{"formula": "LiCo2O4", "sg": "P2/m, No. 10", "xc": "r2SCAN+U", "phonon entropy S_ph(50 K) [J/(mol K)]": 3.5, "phonon entropy S_ph(100 K) [J/(mol K)]": 15.4, "phonon entropy S_ph(200 K) [J/(mol K)]": 53.9, "phonon entropy S_ph(298 K) [J/(mol K)]": 95.2, "phonon entropy S_ph(600 K) [J/(mol K)]": 194.6, "phonon entropy S_ph(1000 K) [J/(mol K)]": 278.6}
{"formula": "Gd2Cl3", "sg": "C2/m", "xc": "r2SCAN+rVV10", "phonon entropy S_ph(50 K) [J/(mol K)]": 23.0, "phonon entropy S_ph(100 K) [J/(mol K)]": 67.5, "phonon entropy S_ph(200 K) [J/(mol K)]": 137.0, "phonon entropy S_ph(298 K) [J/(mol K)]": 183.5, "phonon entropy S_ph(600 K) [J/(mol K)]": 268.5, "phonon entropy S_ph(1000 K) [J/(mol K)]": 331.5}
{"formula": "Co2FeGeO6", "sg": "R3, No. 146", "xc": "r2SCAN+U", "phonon entropy S_ph(50 K) [J/(mol K)]": 4, "phonon entropy S_ph(100 K) [J/(mol K)]": 26, "phonon entropy S_ph(200 K) [J/(mol K)]": 90, "phonon entropy S_ph(298 K) [J/(mol K)]": 153, "phonon entropy S_ph(600 K) [J/(mol K)]": 299, "phonon entropy S_ph(1000 K) [J/(mol K)]": 419}
{"formula": "Ba2CuGe2O7", "sg": "P-42_1m, No. 113", "xc": "r2SCAN", "phonon entropy S_ph(50 K) [J/(mol K)]": 36, "phonon entropy S_ph(100 K) [J/(mol K)]": 101, "phonon entropy S_ph(200 K) [J/(mol K)]": 214, "phonon entropy S_ph(298 K) [J/(mol K)]": 301, "phonon entropy S_ph(600 K) [J/(mol K)]": 482, "phonon entropy S_ph(1000 K) [J/(mol K)]": 629}
{"formula": "K2TlBr3", "sg": "Immm, No. 71", "xc": "r2SCAN+rVV10", "phonon entropy S_ph(50 K) [J/(mol K)]": 72.6, "phonon entropy S_ph(100 K) [J/(mol K)]": 153.0, "phonon entropy S_ph(200 K) [J/(mol K)]": 249.6, "phonon entropy S_ph(298 K) [J/(mol K)]": 307.8, "phonon entropy S_ph(600 K) [J/(mol K)]": 411.6, "phonon entropy S_ph(1000 K) [J/(mol K)]": 487.8}
{"formula": "MgWO4", "sg": "P2/c, No. 13", "xc": "r2SCAN", "phonon entropy S_ph(50 K) [J/(mol K)]": 7.2, "phonon entropy S_ph(100 K) [J/(mol K)]": 24.6, "phonon entropy S_ph(200 K) [J/(mol K)]": 67.2, "phonon entropy S_ph(298 K) [J/(mol K)]": 105.6, "phonon entropy S_ph(600 K) [J/(mol K)]": 192.0, "phonon entropy S_ph(1000 K) [J/(mol K)]": 263.4, "measured": "standard entropy = 101.2 J/(mol K) (monoclinic, 298 K)"}
{"formula": "Mn3Fe2Ge3", "sg": "P6_3/mcm, No. 193", "xc": "r2SCAN", "phonon entropy S_ph(50 K) [J/(mol K)]": 18.4, "phonon entropy S_ph(100 K) [J/(mol K)]": 72.8, "phonon entropy S_ph(200 K) [J/(mol K)]": 175.2, "phonon entropy S_ph(298 K) [J/(mol K)]": 246.4, "phonon entropy S_ph(600 K) [J/(mol K)]": 380.8, "phonon entropy S_ph(1000 K) [J/(mol K)]": 481.6}
{"formula": "MoMn2P12", "sg": "C2/c", "xc": "r2SCAN", "phonon entropy S_ph(50 K) [J/(mol K)]": 4, "phonon entropy S_ph(100 K) [J/(mol K)]": 39, "phonon entropy S_ph(200 K) [J/(mol K)]": 154, "phonon entropy S_ph(298 K) [J/(mol K)]": 264, "phonon entropy S_ph(600 K) [J/(mol K)]": 495, "phonon entropy S_ph(1000 K) [J/(mol K)]": 680}